| crystal | symmetry | system | method | result |
|---|---|---|---|---|
| MoGdO4Cl | C2/m, #12 | - | DFT (r2SCAN) | isochoric molar heat capacity at 50 K 36.4 J/(mol K); isochoric molar heat capacity at 100 K 79.1 J/(mol K); isochoric molar heat capacity at 200 K 119.7 J/(mol K); isochoric molar heat capacity at 298 K 137.9 J/(mol K); isochoric molar heat capacity at 600 K 161.7 J/(mol K); isochoric molar heat capacity at 1000 K 169.4 J/(mol K) |
| Zn4Li10O9 | P42/nmc, #137 | - | DFT (r2SCAN) | isochoric molar heat capacity at 50 K 37 J/(mol K); isochoric molar heat capacity at 100 K 126 J/(mol K); isochoric molar heat capacity at 200 K 313 J/(mol K); isochoric molar heat capacity at 298 K 421 J/(mol K); isochoric molar heat capacity at 600 K 527 J/(mol K); isochoric molar heat capacity at 1000 K 557 J/(mol K) |
| TiFe2Al | Fm-3m | (110) surface, 6.1 Å film | PBEsol+DMFT | Sommerfeld parameter γ 28.416 mJ/(mol K²) |
| Ba6ZrO8 | Fm-3m | - | DFT (r2SCAN) | isochoric molar heat capacity at 50 K 102 J/(mol K); isochoric molar heat capacity at 100 K 202 J/(mol K); isochoric molar heat capacity at 200 K 302 J/(mol K); isochoric molar heat capacity at 298 K 336 J/(mol K); isochoric molar heat capacity at 600 K 363 J/(mol K); isochoric molar heat capacity at 1000 K 370 J/(mol K) |
| Fe2LaMgSb2 | P-3m1, #164 | - | PBEsol+DMFT | Sommerfeld parameter γ 37.644 mJ/(mol K²) |
| Y2Rh4IrB4 | Fmmm | - | DFT (r2SCAN) | energy above the convex hull 0.0 meV per atom; cohesive energy (E_coh) 6.44 eV/atom; D(EF) 0.30 per eV per atom; unrenormalized Sommerfeld coefficient γ0 7.7 mJ/(mol K²); mass density 9.20 g cm⁻³; energy of formation including the spin-orbit interaction -0.806 eV/atom |
| La4Sc | R-3m | - | DFT (r2SCAN) | energy above the convex hull 38 meV per atom; cohesive energy (E_coh) 3.91 eV/atom; D(EF) 1.05 per eV per atom; unrenormalized Sommerfeld coefficient γ0 12.40 mJ/(mol K²); mass density 5.65 g cm⁻³ |
| AlCuNi | Cmcm, #63 | - | DFT (r2SCAN) | energy above the convex hull 37 meV per atom; cohesive energy (E_coh) 4.46 eV/atom; D(EF) 0.26 per eV per atom; unrenormalized Sommerfeld coefficient γ0 1.83 mJ/(mol K²); mass density 7.07 g cm⁻³ |
| Sc6NiRh5 | Immm | - | DFT (r2SCAN) | energy above the convex hull 12 meV per atom; cohesive energy (E_coh) 5.63 eV/atom; D(EF) 0.50 per eV per atom; unrenormalized Sommerfeld coefficient γ0 14.0 mJ/(mol K²); mass density 7.11 g cm⁻³ |
| AcBaRb2F8 | I-4m2, #119 | - | DFT (r2SCAN) | energy above the convex hull 81 meV per atom; cohesive energy (E_coh) 4.67 eV/atom; D(EF) 1.17 per eV per atom; unrenormalized Sommerfeld coefficient γ0 33.1 mJ/(mol K²); mass density 4.63 g cm⁻³; energy of formation including the spin-orbit interaction -3.495 eV/atom |
| Ga2CuPdY | I-4m2, #119 | - | DFT (r2SCAN) | energy above the convex hull 52 meV per atom; cohesive energy (E_coh) 4.19 eV/atom; D(EF) 0.56 per eV per atom; unrenormalized Sommerfeld coefficient γ0 6.60 mJ/(mol K²); mass density 7.49 g cm⁻³ |
| ZnPdSc | P-62m, #189 | - | DFT (r2SCAN) | energy above the convex hull 30 meV per atom; cohesive energy (E_coh) 3.91 eV/atom; D(EF) 0.77 per eV per atom; unrenormalized Sommerfeld coefficient γ0 5.43 mJ/(mol K²); mass density 7.01 g cm⁻³ |